First-principles data

formula, symmetry, system, method, result
C8H12Cl3N5Os, C2/c, -, HSE06, computed least direct gap 3.32 eV; computed band gap with spin-orbit coupling 3.26 eV; computed least direct gap with spin-orbit coupling 3.26 eV
MnCoAl5, P4/mmm, -, r2SCAN + spin-orbit coupling, "orbital moments (spins along c, Co) 0.009 μB; orbital moments (spins along a, Co) 0.006 μB"
Rb2Pd3S4, Fmmm, -, r2SCAN, mean on site force constant (Rb) 20 N/m; mean on site force constant (Pd) 187 N/m; mean on site force constant (S) 129 N/m
LaZnSbO, P4/nmm, temperature: 300, Boltzmann equation in r2SCAN, "mean lattice thermal conductivity at 300 K by the Boltzmann equation in r2SCAN 3.64 W/(m K); lattice thermal conductivity in its worst direction at 300 K by the Boltzmann equation in r2SCAN 1.41 W/(m K); ratio of the best direction's lattice thermal conductivity to the worst's at 300 K by the Boltzmann equation in r2SCAN 3.36; mean width of the phonons, as a share of their frequency, in r2SCAN at 300 K 2.5 %; share of the lattice thermal conductivity that is tunnelling between modes at 300 K by the Boltzmann equation in r2SCAN 3.44 %"